Computed values

KLaO6Zr2 (C2/m) | MACE-MPA-0+D3(BJ) (machine-learned potential) | cell volume (20 atoms) 380.3 Å³
BPt (P63/mmc) | r2SCAN | cell volume 44.00 Å³ | number of formula units Z 2
As2Cs7Ga (Immm) | r2SCAN | cell volume 2950 Å³ | number of atoms in the cell 40
bcc V | PBEsol | cell volume 25.90 Å³ | number of atoms in the cell 2 | volume per atom 12.95 Å³
Ti3VSi4 (Pmmm) | PBEsol | cell volume (Z = 1) 110.1 Å³
marcasite-type RuSb2 | PBEsol | cell volume 126.1 Å³ | number of formula units Z 2 | volume per atom 21.01 Å³
CsCl-type LuZn | PBEsol | cell volume 40.51 Å³ | number of formula units Z 1 | volume per atom 20.26 Å³
GaMoO2 (P-6m2) | r2SCAN | cell volume (Z = 1) 59.68 Å³
Bi2Li5MgSbSr (R3m) | r²SCAN+rVV10 | cell volume (hexagonal axes) 690.9 Å³ | number of atoms in the cell 30
PdPtSi2 (Pm) | PBEsol | cell volume 235.6 Å³ | number of formula units Z 4 | volume per atom 14.73 Å³
GaMn3SiTe6 (P31c) | r2SCAN | cell volume (22 atoms) 614.7 Å³ | volume per atom 27.94 Å³
BiO3Sc (R3c) | LAK | cell volume (hexagonal axes, 30 atoms) 427.1 Å³
CeFeSi (P4/nmm) | PET-OMat-S (machine-learned potential) | cell volume (Z = 2) 108.5 Å³
Ag2Se3Si (Cmc21) | SevenNet-0 (machine-learned potential) | cell volume (24 atoms) 609.8 Å³
ordered Mg0.25Hg0.75S (I-42m) | r2SCAN | cell volume (16 atoms) 401.1 Å³
CaO8SrY4 (F-43m) | OFR2 | cell volume 895.6 Å³ | number of atoms in the cell 56 | volume per atom 15.99 Å³
ScPdCu2Ni2 (Imm2) | r2SCAN | cell volume 155.6 Å³ | number of atoms in the cell 12 | volume per atom 12.96 Å³
AgO4RbSe (P63) | r2SCAN | cell volume (Z = 2) 263.3 Å³
Ba2CaSSe3Sr (P1) | HSE06 | cell volume 504.4 Å³ | number of formula units Z 2
Co3Ge4Ni (Pm) | PBEsol | cell volume 102.5 Å³ | number of atoms in the cell 8
chalcopyrite InLiTe2 | r²SCAN+rVV10 | cell volume 522.6 Å³ | number of atoms in the cell 16
RbZnIBr2 (P21/m) | r²SCAN+rVV10 | cell volume 365.9 Å³ | number of formula units Z 2
BiCl6K2Tl (Fm-3m) | r²SCAN+rVV10 | cell volume 1433 Å³ | number of formula units Z 4 | volume per atom 35.83 Å³
Ag4BaGe2Si2Sr (Amm2) | HSE06 | cell volume 435.1 Å³ | number of formula units Z 2 | volume per atom 21.76 Å³
CaLa2Li3 (P4/mmm) | r2SCAN | cell volume 182.7 Å³ | number of formula units Z 1
CuGe2SiSr (I4mm) | PBEsol | cell volume 187.4 Å³ | number of formula units Z 2
F6FeMg (C2) | r²SCAN+U | cell volume (Z = 2) 181.1 Å³
O8TaTi2V (Imm2) | PBEsol | cell volume (24 atoms) 253.9 Å³ | volume per atom 10.58 Å³
In2S4Sn (Fd-3m) | r2SCAN | cell volume 1438 Å³ | number of atoms in the cell 56
Sr3UZr2N6 (C2/m) | r2SCAN | cell volume 361.2 Å³ | number of atoms in the cell 24
CaB2O4 (Cccm) | MACE-MPA-0 (machine-learned potential) | cell volume (28 atoms) 280.6 Å³
AlCl6In2Li (P-3m1) | r²SCAN+rVV10 | cell volume 238.5 Å³ | number of atoms in the cell 10